Calculated properties

B2CO (Pmn21, No. 31) by r2SCAN -> cell volume (Z = 2) 57.52 Å³
Ti2Co3Pt3 (Pmmm, No. 47) by r2SCAN -> cell volume 107.3 Å³, number of atoms in the cell 8
TaGe (F-43m, No. 216) by PBE -> cell volume (8 atoms) 200.9 Å³
W3Sn (Pm-3n) by r2SCAN -> cell volume 134.0 Å³, number of atoms in the cell 8, volume per atom 16.75 Å³
AgAuSiSe3 (Cc, No. 9) by r2SCAN+rVV10 -> cell volume (24 atoms) 582.7 Å³
Pt2HgSn4 (R-3m, No. 166) by PET-OMAD-S (machine-learned potential) -> cell volume (hexagonal axes, Z = 3) 478.0 Å³
UBi2O6 (P-3m1, No. 164) by PBEsol+SOC -> cell volume 123.6 Å³, number of atoms in the cell 9, volume per atom 13.73 Å³
Cd5S2Se3 (R3m) by Stillinger-Weber (force field) -> cell volume (hexagonal axes) 795.5 Å³, number of formula units Z 3
Tl2SrO2 (P63mc, No. 186) by rev-vdW-DF2 -> cell volume 210.8 Å³, number of formula units Z 2
GaAl5As6 (Pmm2, No. 25) by rSCAN -> cell volume 274.7 Å³, number of formula units Z 1
triiron boride (I-42m, No. 121) by PBEsol -> cell volume 294.5 Å³, number of formula units Z 8, volume per atom 9.202 Å³
rock-salt BaSe (Fm-3m) by PBEsol -> cell volume 281.0 Å³, number of atoms in the cell 8
CuScAl4O8 (R3m) by PBEsol -> cell volume (hexagonal axes) 409.6 Å³, number of atoms in the cell 42
SnGe4Te5 (P1, No. 1) by r2SCAN+rVV10 -> cell volume 282.9 Å³, number of formula units Z 1
Pt2CoNi (C2/m, No. 12) by HSE06 -> cell volume 109.9 Å³, number of atoms in the cell 8, volume per atom 13.74 Å³
RbCo2Se2 (I4/mmm) by HSE12s (remark: doubtful) -> cell volume 236.1 Å³, number of atoms in the cell 10